Simulation summary

| Formula | Symmetry | System | Method | Remark | Result |
|---|---|---|---|---|---|
| anatase TiO2 | I41/amd | interstitial Pt | r2SCAN with HSE06 band edges | further charges may be stable | (5+/4+) charge transition level below the CBM 3.20 eV; (4+/2+) charge transition level above the VBM 1.81 eV; (4+/2+) charge transition level below the CBM 1.83 eV |
| HfO2 | Pca21 | interstitial Ni | r2SCAN with HSE06 band edges | further charges may be stable | (4+/3+) charge transition level below the CBM 5.42 eV; (3+/2+) charge transition level above the VBM 1.07 eV; (3+/2+) charge transition level below the CBM 5.02 eV; (2+/1+) charge transition level above the VBM 2.61 eV; (2+/1+) charge transition level below the CBM 3.48 eV |
| Rb5LiO2Te | #123 | Te on the O site | r2SCAN+rVV10 with HSE06 band edges | - | donor ionization energy (1+/0) 1.35 eV |
| ordered Mg0.75Zn0.25Te | #215 | vacant Mg site | HSE06 | further charges may be stable | (3+/2+) charge transition level below the CBM 2.72 eV; (2+/0) charge transition level above the VBM 0.45 eV; (2+/0) charge transition level below the CBM 2.37 eV; (0/2-) charge transition level above the VBM 1.10 eV; (0/2-) charge transition level below the CBM 1.72 eV |
| Ba2TmNbO6 | #225 | O-site N | r2SCAN with HSE06 band edges | further charges may be stable; 4f levels left out | (3+/2+) charge transition level below the CBM 3.68 eV; (2+/0) charge transition level above the VBM 1.57 eV; (2+/0) charge transition level below the CBM 2.92 eV; acceptor ionization energy (0/1-) 1.74 eV; (0/1-) charge transition level below the CBM 2.76 eV |
| triclinic dimagnesium diborate | - | O-site N, 2i Wyckoff site with reduced coordinates (0.06, 0.86, 0.3) | HSE06 | - | donor ionization energy (1+/0) 7.09 eV; acceptor ionization energy (0/1-) 2.59 eV; (0/1-) charge transition level below the CBM 4.59 eV |